Computed values

r2SCAN+rVV10 predicts that Ba2Lu2S5 in Amm2, #38 has a magnetic moment of 0.00 μB/formula unit. r2SCAN predicts that Lu2Ge2O7 in C2/m, #12 has a total spin moment per formula unit of 0.00 μB. HSE06 gives Fe9S8 in Fm-3m, #225 (remark: other calculations of this phase find no net moment) a total spin moment of 25.63 μB/formula unit. r2SCAN+rVV10 gives KMgBi in P4/nmm a total spin moment per formula unit of 0.00 μB.